Within r²SCAN, Ca2FeReO6 [P21/c] is found to have a volume of 11.4 Å³/atom.
Within r²SCAN, SrEuO(BO3) [#62] is found to have an energy above hull of 0.0 meV/atom, a cohesive energy of 6.17 eV/atom and a density of 5.24 g/cm³.
Within HSE, In-site Zr paired with O-site C in bixbyite indium oxide is found to have a binding energy (positive if they attract) (C_O(+2) + Zr_In(+1) + 3 e⁻ → C_O–Zr_In(0)) of -0.25 eV.
ordered ZrCu2Ga0.5Al0.5 [#164] was studied in r²SCAN, where its mean interband ε2 from 800 to 2500 nm equals 18.